Simulation summary

- LiScSe2 (R-3m): r2SCAN meta-GGA ΔEf -1.83 eV per atom
- Ru2Ir (Immm), (100) surface, 9.5 Å film: DFT (PBE) electronic DOS in a window of about ±0.2 eV centered on the Fermi energy 1.345 states/eV per atom
- Al1 Ni3 O8 Tl1 (R3̄m): r2SCAN meta-GGA ΔEf -1.38 eV per atom
- Hg1 I2 O6 (P2₁/c): r2SCAN+D4 magnetic moment per atom 0.00 μB/atom
- Al3 Lu1 Se6 (C2/m): HSE06 hybrid DFT calculated Eg 1.77 eV
- Li1 Mo2 O4 (P1̄): r2SCAN+rVV10 ΔEf -2.11 eV per atom
- Cd1 Pb2 Te3 (P3̄m1): DFT (PBEsol) (remark: without LO-TO splitting) top zone-centre optical mode 119 1/cm
- Bi1 Lu1 O3 (R3c): HSE06 hybrid DFT calculated lowest direct bandgap 4.38 eV
- 4H-Ag, at 2.5 GPa: DFT (PBEsol) electron-phonon resistivity at 300 K 1.7 μΩ cm [measured: Ag (Fm-3m) at ambient pressure: resistivity = 1.6 μΩ cm (300 K)]
- Mg3 S4 Se2 Zn3 (R3), 1 + 1 superlattice: GLLB-SC reciprocal of the direction-averaged inverse hole effective mass 0.463 m0
- ordered Mg₀.₅Cd₀.₅SnO₃ (R3): HSE06 hybrid DFT volume per atom 11.8 Å³ per atom
- Ba2 Bi1 Nb1 O6 (Fm3̄m): r2SCAN meta-GGA magnetic moment per atom 0.00 μB/atom
- Bi1 Ca1 F7 (P2₁): r2SCAN meta-GGA mean Li half-cell voltage on discharge to 1.5 V 3.96 V, Li storage capacity down to 1.5 V 351 mAh/g, volume expansion on discharge to 1.5 V vs. Li metal 9 %
- C2 Ca1 (I4/mmm), at 15 GPa: DFT (PBEsol) minimum optical phonon frequency ω_min at the Γ point (imaginary modes negative) 338.7 1/cm
- Cu1 Ni1 Zr4 (I422): r2SCAN meta-GGA crystal density 7.23 g/cc, formation energy with respect to competing phases 15 meV atom⁻¹, cohesive energy 5.42 eV per atom, total density of states (TDOS) at EF 0.93 per eV per atom
- Al2 As1 Ga1 P2 (P3m1), +3% biaxial strain in the (0001) plane: DFT (PBEsol) (remark: without LO-TO splitting) top zone-centre optical mode 424 1/cm